MgZnSe₂ [P3m1, No. 156]; r2SCAN+rVV10 and r2SCAN; Frohlich constant for electrons 0.532; electron-polaron binding energy Eb 19 meV; electron effective mass including polaronic renormalisation 0.18 m_0; Fröhlich coupling constant α for holes 1.28; polaron binding energy for holes 46 meV; hole effective mass including the polaron correction 1.5 m_0
Ca₂HfTiO₆ [P2₁/c, No. 14]; r2SCAN; Frohlich constant for electrons 2.78; electron-polaron binding energy Eb 234 meV; Fröhlich coupling constant α for holes 3.29; polaron binding energy for holes 280 meV; average LO phonon energy 81 meV